DFT results

We ran DFT-r2SCAN on Al₂BaPd (Cmcm) and found that its unit cell volume (16 atoms) is 394.7 Å³. When Hg₃Te₄Zn (P4̄3m) is calculated with TPSS, the unit cell volume is 276.5 Å³ and the number of atoms in the cell is 8. We ran DFT (LDA) on SSeTa (P6̄m2) and found that its unit cell volume is 118.3 Å³ and its number of formula units Z is 2. When C₃NRu₄Ti₄ (I4mm) is calculated with HISS, the unit cell volume is 264.7 Å³, the number of atoms in the cell is 24 and the volume per atom is 11.03 Å³. When hexagonal La₂O₂S (P3̄m1) is calculated with DFT-r2SCAN, the unit cell volume is 99.30 Å³ and the number of atoms in the cell is 5. When rutile-type CoF₂ is calculated with RPBE, the unit cell volume is 75.90 Å³ and the number of formula units Z is 2. We ran MACE-MPA-0 (machine-learned potential) on Ba₃Ni₂O₆ (I4/mmm) and found that its unit cell volume (Z = 2) is 350.6 Å³. When BrCaCl₄NaSn (P2₁/c) is calculated with r2SCAN+rVV10, the unit cell volume is 844.8 Å³ and the number of formula units Z is 4.